When GeSe4Y5 (#87) is calculated with r2SCAN, the absorption cross section per unit volume of a small sphere in water from 400 to 700 nm is 16 μm²/μm³ and the absorption cross section per unit volume of a small sphere in water from 700 to 1350 nm is 25 μm²/μm³.
We ran r2SCAN with spin–orbit coupling on holes in Ag3LaS3 (#148) and found that its highest power factor normalised by the relaxation time at room temperature is 21 ×10¹⁰ W/(m K² s), its highest power factor normalised by the relaxation time at 600 K is 32 ×10¹⁰ W/(m K² s) and its highest power factor normalised by the relaxation time at 900 K is 34 ×10¹⁰ W/(m K² s).
We ran HSE06 on Ge2LaPdZn (#119) and found that its min. optical phonon freq. at Γ (imag. as negative) is 47.75 cm^-1.
We ran TASK on the (100) surface of AgAl (P4/nmm) (4.3 Å film) (remark: doubtful) and found that its DOS near EF (about ±0.2 eV) is 0.283 states/eV per atom.
When PdSe4Ti (#10) is calculated with r2SCAN+rVV10, the C44 is 11.9 GPa, the C55 is 12.9 GPa, the C66 is 30.7 GPa, the C15 is -8.5 GPa, the C25 is 5.2 GPa and the C35 is -0.3 GPa.
We ran r2SCAN on VW5Ir6 (Immm) and found that its mean imaginary part of the interband dielectric function from 800 to 2500 nm is 20.
When CaIn6Pt4 (#187) is calculated with r2SCAN, the modulus of elasticity in shear is 25.4 GPa, the Young's modulus E is 70.9 GPa, the Poisson's ratio is 0.39, the calculated density is 10.9 g/cm³, the bulk modulus B is 112 GPa and the AU is 0.31.
When F7SrTa (#11) is calculated with r2SCAN0, the calculated energy gap is 9.2 eV.